At the LDA level, Ca2Pt2Ge (111) (C2/c, #15) shows a surface energy of 1.1 J/m2. At the r2SCAN level, π-yttrium borate (010) shows a surface energy of 0.9 J/m2. At the r²SCAN+rVV10 level, SrSn2Se5 (010) (Cmcm, #63) shows a surface energy of 0.5 J/m2. At the r2SCAN level, CuSi2P3 (11-1) (Cc, #9) (remark: may be polar) shows a surface energy of 1.0 J/m2. At the PBEsol level, HfZr2MoC4 (010) (C2/m, #12) (4.8-Å-thick slab) shows a surface energy of 3.3 J/m2. At the r2SCAN level, the (110) face of baddeleyite (zirconium dioxide) (3.6-Å-thick slab) shows a surface energy of 1.2 J/m2. In the lab, ZrO2 (monoclinic, P21/c) shows a mean surface energy of 3.4 J/m² (surface enthalpy, anhydrous surface, averaged over facets, calorimetry on nanoparticles). At the r2SCAN level, Mn3Fe (102) (Pmmm, #47) shows a surface energy of 1.9 J/m2. According to r2SCAN, full-Heusler Ni2MnSn (110) (top layer Ni2MnSn, then Ni2MnSn) has a surface energy of 1.3 J/m2. According to r2SCAN, MgCdGe2P4 (116) (I-4, #82) has a surface energy of 0.8 J/m2. According to r2SCAN, the (01-12) surface of YScO3 (R-3) (ending in O over O and Y) has a surface energy of 1.2 J/m2. At the r2SCAN level, Hf2Nb9Tc (100) (C2/m, #12) shows a surface energy of 2.2 J/m2. According to r2SCAN, the (31-1) surface of NbMo4 (C2/m) has a surface energy of 3.3 J/m2. At the r2SCAN level, half-Heusler MnPtSb (100) (top layer a half layer of Pt, then MnSb) shows a surface energy of 1.2 J/m2. At the r2SCAN level, the (11-23) surface of Sr3Co2O6 (R-3c) (remark: may be polar) shows a surface energy of 1.0 J/m2. According to r2SCAN, Ti6O (10-10) (P-31c, #163) (top layer Ti4O, then 4 Ti) has a surface energy of 2.3 J/m2. At the r2SCAN level, CaMgF4 (110) (C2/c, #15) (9.6-Å-thick slab) shows a surface energy of 0.8 J/m2. According to r²SCAN+rVV10, the (100) surface of PdInSn2 (Cmce) has a surface energy of 0.8 J/m2. At the r²SCAN+rVV10 level, the (130) surface of CsDyMgSe3 (Cmcm) shows a surface energy of 0.5 J/m2. According to r2SCAN, CaY2O4 (100) (Pnma, #62) (top layer a half layer of Ca, then O, O, Y, YO, O, O, YO, Y, O, O, 2 Ca and O) has a surface energy of 1.1 J/m2. According to r2SCAN, CaPdIn (100) (Pnma, #62) (top layer Ca, then In) has a surface energy of 1.0 J/m2. According to r2SCAN, Pr4Mn8GeSi3C4 (211) (Pmm2, #25) has a surface energy of 1.3 J/m2. At the HSE06 level, the (11-20) surface of ZrInSeS (R3m) (7.2 Å film) (remark: doubtful: it includes the strain energy of another functional's geometry) shows a surface energy of 0.5 J/m2. At the r2SCAN level, Sc3GeS2 (103) (Immm, #71) shows a surface energy of 0.7 J/m2. At the r2SCAN level, the (321) surface of Ag3Ni4ScO12 (Im-3) shows a surface energy of 1.3 J/m2. At the r²SCAN+rVV10 level, the (112) surface of V3Mn4Al (Pmmm) shows a surface energy of 2.4 J/m2. At the r2SCAN level, VPd6Sb (100) (Fm-3m, #225) shows a surface energy of 1.6 J/m2. According to r²SCAN+rVV10, the (11-2) surface of Na8Ta2WSe12 (Cc) has a surface energy of 0.3 J/m2. According to r²SCAN+U, rhombohedral lanthanum chromite (11-20) (top layer 2 O, then O) has a surface energy of 1.5 J/m2. At the r2SCAN level, TaZn8 (110) (I4/mmm, #139) (11.6-Å-thick slab) shows a surface energy of 1.0 J/m2. At the r2SCAN level, the (100) surface of WO3 (P-421m) (ending in half a plane of O over half a plane of O and W) shows a surface energy of 0.9 J/m2. At the r2SCAN level, the (021) surface of Ra5ScO6 (C2/m) (remark: perhaps lowered by a distortion) shows a surface energy of 0.2 J/m2. According to r2SCAN, the (100) face of gallium tantalate (GaTaO4) (C2/m, #12) (top layer O, then Ga, O and O) has a surface energy of 0.8 J/m2.